Pt4InB in C2/c | r2SCAN meta-GGA | field gradient Vzz (In) -11.8 ×10²¹ V/m² | field gradient's asymmetry (In) 0.17 | quadrupole coupling size (In) 220 MHz | highest NQR line (In) 36.6 MHz | field gradient Vzz (B) 0.47 ×10²¹ V/m² | field gradient's asymmetry (B) 0.35
Gd3NiPdAgIn3 in P-6 | r2SCAN meta-GGA | field gradient Vzz (Gd) 2.54 ×10²¹ V/m² | field gradient's asymmetry (Gd) 0.11 | quadrupole coupling size (Gd) 78.1 MHz | highest NQR line (Gd) 39.1 MHz | field gradient Vzz (Ni) 2.80 ×10²¹ V/m² | field gradient's asymmetry (Ni) 0.00
TiNb3Ga4 in Pmn21 | r2SCAN meta-GGA | field gradient Vzz (Ti) 3.96 ×10²¹ V/m² | field gradient's asymmetry (Ti) 0.63 | quadrupole coupling size (Ti) 23.6 MHz | highest NQR line (Ti) 4.85 MHz
CrPt2Cu in P4/mmm | r2SCAN meta-GGA | field gradient Vzz (Cu) -1.17 ×10²¹ V/m² | field gradient's asymmetry (Cu) 0.00 | quadrupole coupling size (Cu) 6.24 MHz | highest NQR line (Cu) 3.12 MHz
Fr2UTe3O12 in R-3m | r2SCAN meta-GGA | field gradient Vzz (Fr) -4.95 ×10²¹ V/m² | field gradient's asymmetry (Fr) 0.00 | field gradient Vzz (Te) -10.8 ×10²¹ V/m² | field gradient's asymmetry (Te) 0.59
LaAcTh2As4 in P2/m | r²SCAN+rVV10 | field gradient Vzz (La) -1.39 ×10²¹ V/m² | field gradient's asymmetry (La) 0.30 | quadrupole coupling size (La) 6.90 MHz | highest NQR line (La) 1.47 MHz | field gradient Vzz (Ac) -4.04 ×10²¹ V/m² | field gradient's asymmetry (Ac) 0.48
Pb2CdO2IBr in Cm | r²SCAN+rVV10 | field gradient Vzz (Cd) -19.7 ×10²¹ V/m² | field gradient's asymmetry (Cd) 0.15 | field gradient Vzz (I) 11.9 ×10²¹ V/m² | field gradient's asymmetry (I) 0.50 | quadrupole coupling size (I) 198 MHz | highest NQR line (I) 56.9 MHz
La2Sc2Pt2O in I4/mmm | r2SCAN meta-GGA | field gradient Vzz (La) -4.44 ×10²¹ V/m² | field gradient's asymmetry (La) 0.00 | quadrupole coupling size (La) 22.1 MHz | highest NQR line (La) 4.74 MHz | field gradient Vzz (Sc) -1.90 ×10²¹ V/m² | field gradient's asymmetry (Sc) 0.96
Cs2VSe3 in Cmcm | r²SCAN+rVV10 | field gradient Vzz (Cs) -6.25 ×10²¹ V/m² | field gradient's asymmetry (Cs) 0.93 | quadrupole coupling size (Cs) 0.518 MHz | highest NQR line (Cs) 0.101 MHz | field gradient Vzz (V) 8.17 ×10²¹ V/m² | field gradient's asymmetry (V) 0.01
MgAlF5 in Immm | r2SCAN meta-GGA | field gradient Vzz (Mg) -3.17 ×10²¹ V/m² | field gradient's asymmetry (Mg) 0.62 | quadrupole coupling size (Mg) 15.3 MHz | highest NQR line (Mg) 4.30 MHz | field gradient Vzz (Al) -0.77 ×10²¹ V/m² | field gradient's asymmetry (Al) 0.02
Na3AmV2O8 in P21/c | r2SCAN meta-GGA | field gradient Vzz (V) 0.84 ×10²¹ V/m² | field gradient's asymmetry (V) 0.99 | quadrupole coupling size (V) 1.05 MHz | highest NQR line (V) 0.202 MHz
Sr2Sn2Bi in P4/mbm | r²SCAN+rVV10 | field gradient Vzz (Bi) -80.5 ×10²¹ V/m² | field gradient's asymmetry (Bi) 0.00 | quadrupole coupling size (Bi) 822 MHz | highest NQR line (Bi) 137 MHz
GdPtAl in Pnma | r2SCAN meta-GGA | field gradient Vzz (Gd) 11.4 ×10²¹ V/m² | field gradient's asymmetry (Gd) 0.07 | quadrupole coupling size (Gd) 350 MHz | highest NQR line (Gd) 175 MHz | field gradient Vzz (Al) -1.08 ×10²¹ V/m² | field gradient's asymmetry (Al) 0.46
YRuSi2 in P21/m | r2SCAN meta-GGA | field gradient Vzz (Y) 1.36 ×10²¹ V/m² | field gradient's asymmetry (Y) 0.43 | field gradient Vzz (Ru) -3.49 ×10²¹ V/m² | field gradient's asymmetry (Ru) 0.54 | quadrupole coupling size (Ru) 38.8 MHz | highest NQR line (Ru) 11.1 MHz
Sc2Pd2Ga in C2/c | r2SCAN meta-GGA | field gradient Vzz (Sc) -1.68 ×10²¹ V/m² | field gradient's asymmetry (Sc) 0.92 | quadrupole coupling size (Sc) 8.96 MHz | highest NQR line (Sc) 1.75 MHz | field gradient Vzz (Pd) 11.8 ×10²¹ V/m² | field gradient's asymmetry (Pd) 0.72
RbNa2SbS4 in I-42m | r²SCAN+rVV10 | field gradient Vzz (S) 19.4 ×10²¹ V/m² | field gradient's asymmetry (S) 0.03 | quadrupole coupling size (S) 32.5 MHz | highest NQR line (S) 16.2 MHz
Ni5Zn2Al in I4/mmm | r2SCAN meta-GGA | field gradient Vzz (Zn) -1.06 ×10²¹ V/m² | field gradient's asymmetry (Zn) 0.00 | quadrupole coupling size (Zn) 3.13 MHz | highest NQR line (Zn) 0.940 MHz | field gradient Vzz (Al) -0.09 ×10²¹ V/m² | field gradient's asymmetry (Al) 0.00
Ca3MgSn2 in Ibam | r2SCAN meta-GGA | field gradient Vzz (Mg) 0.34 ×10²¹ V/m² | field gradient's asymmetry (Mg) 0.10 | quadrupole coupling size (Mg) 1.62 MHz | highest NQR line (Mg) 0.486 MHz | field gradient Vzz (Sn) 11.9 ×10²¹ V/m² | field gradient's asymmetry (Sn) 0.85
MgRhIn4 in Pmma | r2SCAN meta-GGA | field gradient Vzz (Mg) -1.77 ×10²¹ V/m² | field gradient's asymmetry (Mg) 0.38 | quadrupole coupling size (Mg) 8.54 MHz | highest NQR line (Mg) 2.49 MHz
Sc2VInC in P4/mmm | r2SCAN meta-GGA | field gradient Vzz (C) -1.59 ×10²¹ V/m² | field gradient's asymmetry (C) 0.00
TaNb2WSe8 in Imm2 | r²SCAN+rVV10 | field gradient Vzz (Ta) -16.8 ×10²¹ V/m² | field gradient's asymmetry (Ta) 0.01 | quadrupole coupling size (Ta) 1289 MHz | highest NQR line (Ta) 276 MHz | field gradient Vzz (Nb) -7.64 ×10²¹ V/m² | field gradient's asymmetry (Nb) 0.02
YRh2In in P4/mmm | r2SCAN meta-GGA | field gradient Vzz (Y) -0.49 ×10²¹ V/m² | field gradient's asymmetry (Y) 0.00 | field gradient Vzz (Rh) -2.75 ×10²¹ V/m² | field gradient's asymmetry (Rh) 0.00 | field gradient Vzz (In) -4.80 ×10²¹ V/m² | field gradient's asymmetry (In) 0.00
BiSc8S4 in I4/m | r2SCAN meta-GGA | field gradient Vzz (Bi) -31.0 ×10²¹ V/m² | field gradient's asymmetry (Bi) 0.00 | quadrupole coupling size (Bi) 316 MHz | highest NQR line (Bi) 52.7 MHz | field gradient Vzz (S) 1.01 ×10²¹ V/m² | field gradient's asymmetry (S) 0.27
MgTiIrIn in P4mm | r2SCAN meta-GGA | field gradient Vzz (Mg) 0.62 ×10²¹ V/m² | field gradient's asymmetry (Mg) 0.00 | quadrupole coupling size (Mg) 2.99 MHz | highest NQR line (Mg) 0.896 MHz | field gradient Vzz (Ti) 2.93 ×10²¹ V/m² | field gradient's asymmetry (Ti) 0.00
La2GaAlO6 in C2/m | r2SCAN meta-GGA | field gradient Vzz (La) -6.61 ×10²¹ V/m² | field gradient's asymmetry (La) 0.69 | quadrupole coupling size (La) 32.9 MHz | highest NQR line (La) 6.70 MHz | field gradient Vzz (Ga) -0.32 ×10²¹ V/m² | field gradient's asymmetry (Ga) 0.80
Li3BaSr2BiSb2 in Amm2 | r²SCAN+rVV10 | field gradient Vzz (Sb) -7.58 ×10²¹ V/m² | field gradient's asymmetry (Sb) 0.49 | quadrupole coupling size (Sb) 99.5 MHz | highest NQR line (Sb) 28.6 MHz
C24H32N6O2S4 in P-1 | r²SCAN+rVV10 | field gradient Vzz (O) -13.0 ×10²¹ V/m² | field gradient's asymmetry (O) 0.50 | quadrupole coupling size (O) 8.04 MHz | highest NQR line (O) 2.31 MHz
Y6C2Te3Se in C2/m | r2SCAN meta-GGA | field gradient Vzz (C) -0.53 ×10²¹ V/m² | field gradient's asymmetry (C) 0.04 | field gradient Vzz (Se) 4.92 ×10²¹ V/m² | field gradient's asymmetry (Se) 0.42
Y2Ni4Ge3Sb in P-4m2 | r2SCAN meta-GGA | field gradient Vzz (Y) 2.85 ×10²¹ V/m² | field gradient's asymmetry (Y) 0.22 | field gradient Vzz (Sb) -16.7 ×10²¹ V/m² | field gradient's asymmetry (Sb) 0.00 | quadrupole coupling size (Sb) 220 MHz | highest NQR line (Sb) 65.9 MHz
La2YZnTe5 in Cmc21 | r²SCAN+rVV10 | field gradient Vzz (Y) -0.91 ×10²¹ V/m² | field gradient's asymmetry (Y) 0.29 | field gradient Vzz (Zn) 3.35 ×10²¹ V/m² | field gradient's asymmetry (Zn) 0.37 | quadrupole coupling size (Zn) 9.89 MHz | highest NQR line (Zn) 2.89 MHz
Pd7O8 in Pm-3 | r2SCAN meta-GGA | field gradient Vzz (O) -7.34 ×10²¹ V/m² | field gradient's asymmetry (O) 0.00 | quadrupole coupling size (O) 4.55 MHz | highest NQR line (O) 1.36 MHz
CrWN2 in Amm2 | r2SCAN meta-GGA | field gradient Vzz (N) -0.56 ×10²¹ V/m² | field gradient's asymmetry (N) 0.31 | quadrupole coupling size (N) 0.279 MHz | highest NQR line (N) 0.230 MHz